MACE-MPA-0 (machine-learned potential) predicts that Rb2MnCl5Br (I4mm) has a minimum optical phonon frequency ω_min at the Γ point (imaginary modes negative) of 36.70 cm⁻¹. HSEsol gives FeNi₂Ge (Fm-3m) a minimum optical phonon frequency ω_min at the Γ point (imaginary modes negative) of 162.6 cm⁻¹. PET-OMat-S (machine-learned potential) predicts that Sc2Te2Se (Cc) (+4.5% shear strain between [010] and [001]) has a minimum optical phonon frequency ω_min at the Γ point (imaginary modes negative) of 51.10 cm⁻¹. r2SCAN meta-GGA predicts that ordered AlAs₀.₂₅Sb₀.₇₅ (Pmm2) has a minimum optical phonon frequency ω_min at the Γ point (imaginary modes negative) of 66.17 cm⁻¹.